Computed values

Al5Co3GeRu3 [Cmm2] | GGA-PBEsol | unit cell volume: 295.4 Å³ | number of formula units Z: 2 | volume per atom: 12.31 Å³